Computed values

[PBEsol] BrCl2Cs2Cu2I (#38): volume of the unit cell (16 atoms) = 488.0 Å³
[r2SCAN+rVV10] 2H-TaTe2: unit cell volume = 165.8 Å³, number of formula units Z = 2
[PBEsol] Ga2GeTe (#31): cell volume = 212.8 Å³, number of atoms in the cell = 8
[LDA] In4Bi3Sb (I4mm): unit-cell volume = 452.0 Å³, number of atoms in the cell = 16